First-principles data

Formula; Space group; Theory; Result
CuAgGa; C2/m; r2SCAN meta-GGA; K0 107 GPa
magnesium diboride/zinc oxide (000-1) interface; -; r2SCAN meta-GGA; specific interface energy γi -2.68 J/m²